Simulation summary

compound  space group  system  method  remark  result
La₄YTi₄N₁₀  I4mm  -  r2SCAN  -  net magnetization 0.00 μB/atom
Sc2PtAg  P4/mmm  -  r2SCAN  -  enthalpy of formation -0.81 eV atom⁻¹
Fe2Co3Ge  P-3m1  -3% uniaxial strain along [0001]  LDA  -  density of states N(E) averaged over approximately EF ± 0.2 eV 0.764 states/eV per atom; spin polarisation in the vicinity of the Fermi level -55.59 %; largest atomic spin magnetic moment 2.926 Bohr magnetons
BiSc(BO₃)₂  R3̄  point defect V_B, under the most favorable growth conditions for the defect  r2SCAN with HSE06 band edges  further charges may be stable  formation energy for EF in the middle of the band gap 1.08 eV
spinel cadmium selenochromite  -  -  AM05  -  spin contribution to the Cr magnetic moment 2.82 Bohr magnetons
C6H12N2PdS4  P-1  at 1.5 GPa  r2SCAN+rVV10  -  calculated energy gap 2.35 eV
SrBiMn₂O₆  I4mm  -  r2SCAN+U  -  interband contribution to ε2 at 3 eV 1.1; interband contribution to ε2 at 5 eV 8.2
Ca₂LaZn₃  P4/mmm  -  r2SCAN  -  modulus of rigidity 22.0 GPa; modulus of elasticity 55.5 GPa; Poisson's ratio 0.26; theoretical density 4.57 g cm⁻³; K 38.9 GPa; universal anisotropic index 0.85
ScHf3Pt2  Pmc21  -  r2SCAN  -  density of electronic states at εF 0.48 per eV per atom
TiTa₆W₅  Immm  -  r2SCAN  -  density of electronic states at εF 0.80 per eV per atom
Sc₆CoNi₅  Cmmm  -  r2SCAN  -  main component Vzz of the EFG tensor at Co 0.13 ×10²¹ V/m²; Co quadrupolar asymmetry parameter ηQ 0.68; Co quadrupolar coupling constant CQ (absolute value) 1.33 MHz; highest zero-field quadrupole resonance frequency of the Co nuclei 0.272 MHz
YLuZnIn  I4/mmm  -  SOGGA  -  density of states N(E) averaged over approximately EF ± 0.4 eV 0.624 states/eV per atom; E_mix (ref. Y₂ZnIn and Lu₂ZnIn, both P4/mmm) 0.175 meV per atom